{"compound": "GaZnGd", "space_group": "P63/mmc", "method": "DFT (r2SCAN)", "atomic volume [Å³ per atom]": 20.5}
{"compound": "RhLuGe2", "space_group": "Immm", "method": "DFT (r2SCAN)", "atomic volume [Å³ per atom]": 18.2}
{"compound": "rock-salt hafnium carbide", "space_group": "Fm-3m", "system": "uniaxially strained by -3% along [001]", "method": "DFT-PBE", "atomic volume [Å³ per atom]": 12.3}
{"compound": "AgScGe", "space_group": "F-43m", "method": "r2SCAN+rVV10", "atomic volume [Å³ per atom]": 19.9}